When YWC2 [Pnma] is calculated with r²SCAN (remark: metallic, and in good metals electrons carry most of the heat), the bulk/shear modulus ratio is 1.77, the P-wave velocity V_P is 6.31 km/s, the shear-wave speed c_s is 3.58 km/s, the average sound velocity is 3.98 km/s, the Debye temp. is 504 K and the glass limit of κ_lat is 1.4 W/m·K.

We ran r²SCAN on Zn9PdRh2 [P4/mmm, #123] (remark: metallic, and in good metals electrons carry most of the heat) and found that its bulk/shear modulus ratio is 3.07, its P-wave velocity V_P is 4.73 km/s, its shear-wave speed c_s is 2.25 km/s, its average sound velocity is 2.54 km/s, its Debye temp. is 316 K and its glass limit of κ_lat is 0.90 W/m·K.

We ran r²SCAN on Sn4CuLa2 [Amm2, #38] (remark: metallic, and in good metals electrons carry most of the heat) and found that its bulk/shear modulus ratio is 1.68, its P-wave velocity V_P is 3.97 km/s, its shear-wave speed c_s is 2.29 km/s, its average sound velocity is 2.54 km/s, its Debye temp. is 252 K and its glass limit of κ_lat is 0.53 W/m·K.

When YbAuZn [Pnma] is calculated with r²SCAN (remark: metallic, and in good metals electrons carry most of the heat), the bulk/shear modulus ratio is 3.80, the P-wave velocity V_P is 2.98 km/s, the shear-wave speed c_s is 1.31 km/s, the average sound velocity is 1.48 km/s, the Debye temp. is 162 K and the glass limit of κ_lat is 0.42 W/m·K.

We ran r²SCAN on SnSc2MgO6 [R3, #146] and found that its bulk/shear modulus ratio is 2.05, its P-wave velocity V_P is 7.72 km/s, its shear-wave speed c_s is 4.20 km/s, its average sound velocity is 4.68 km/s, its Debye temp. is 618 K and its glass limit of κ_lat is 1.8 W/m·K.

We ran r²SCAN on ZnSn2O5 [Cmcm] and found that its bulk/shear modulus ratio is 2.75, its P-wave velocity V_P is 6.25 km/s, its shear-wave speed c_s is 3.09 km/s, its average sound velocity is 3.47 km/s, its Debye temp. is 439 K and its glass limit of κ_lat is 1.2 W/m·K.

When Ga2Ag4Cu [Cmmm, #65] is calculated with r²SCAN (remark: metallic, and in good metals electrons carry most of the heat), the bulk/shear modulus ratio is 3.20, the P-wave velocity V_P is 3.89 km/s, the shear-wave speed c_s is 1.83 km/s, the average sound velocity is 2.06 km/s, the Debye temp. is 239 K and the glass limit of κ_lat is 0.64 W/m·K.

We ran r²SCAN on Zn4Sr [I4/mmm, #139] (remark: metallic, and in good metals electrons carry most of the heat) and found that its bulk/shear modulus ratio is 2.33, its P-wave velocity V_P is 3.88 km/s, its shear-wave speed c_s is 2.03 km/s, its average sound velocity is 2.27 km/s, its Debye temp. is 249 K and its glass limit of κ_lat is 0.60 W/m·K.

We ran r²SCAN+rVV10 on C12H12N4NiO4 [Fddd, #70] and found that its bulk/shear modulus ratio is 5.27, its P-wave velocity V_P is 4.21 km/s, its shear-wave speed c_s is 1.64 km/s, its average sound velocity is 1.86 km/s, its Debye temp. is 257 K and its glass limit of κ_lat is 0.90 W/m·K.

We ran r²SCAN on ZnNi4Sc5 [P4/mmm, #123] (remark: metallic, and in good metals electrons carry most of the heat) and found that its bulk/shear modulus ratio is 2.41, its P-wave velocity V_P is 5.55 km/s, its shear-wave speed c_s is 2.87 km/s, its average sound velocity is 3.21 km/s, its Debye temp. is 378 K and its glass limit of κ_lat is 0.98 W/m·K.

We ran r²SCAN on PdCuAsSe2 [Cmc2_1, #36] (remark: metallic, and in good metals electrons carry most of the heat) and found that its bulk/shear modulus ratio is 3.07, its P-wave velocity V_P is 4.41 km/s, its shear-wave speed c_s is 2.10 km/s, its average sound velocity is 2.36 km/s, its Debye temp. is 261 K and its glass limit of κ_lat is 0.66 W/m·K.

We ran r²SCAN+rVV10 on C8H12Br4 [P2_1/c, #14] and found that its bulk/shear modulus ratio is 2.17, its P-wave velocity V_P is 2.85 km/s, its shear-wave speed c_s is 1.52 km/s, its average sound velocity is 1.70 km/s, its Debye temp. is 223 K and its glass limit of κ_lat is 0.64 W/m·K.

When In3Ni2Y3 [P-62m, #189] is calculated with r²SCAN (remark: metallic, and in good metals electrons carry most of the heat), the bulk/shear modulus ratio is 2.38, the P-wave velocity V_P is 4.21 km/s, the shear-wave speed c_s is 2.19 km/s, the average sound velocity is 2.45 km/s, the Debye temp. is 260 K and the glass limit of κ_lat is 0.61 W/m·K.

When ZnCdO2 [Pmn2_1, #31] is calculated with r²SCAN, the bulk/shear modulus ratio is 4.74, the P-wave velocity V_P is 5.00 km/s, the shear-wave speed c_s is 2.03 km/s, the average sound velocity is 2.30 km/s, the Debye temp. is 285 K and the glass limit of κ_lat is 0.88 W/m·K.

When Pt2ZrMg [Fm-3m, #225] is calculated with r²SCAN (remark: metallic, and in good metals electrons carry most of the heat), the bulk/shear modulus ratio is 4.05, the P-wave velocity V_P is 4.22 km/s, the shear-wave speed c_s is 1.82 km/s, the average sound velocity is 2.05 km/s, the Debye temp. is 236 K and the glass limit of κ_lat is 0.65 W/m·K.

When Co2HfSc [Fm-3m, #225] is calculated with r²SCAN (remark: metallic, and in good metals electrons carry most of the heat), the bulk/shear modulus ratio is 1.64, the P-wave velocity V_P is 5.13 km/s, the shear-wave speed c_s is 2.98 km/s, the average sound velocity is 3.30 km/s, the Debye temp. is 394 K and the glass limit of κ_lat is 0.99 W/m·K.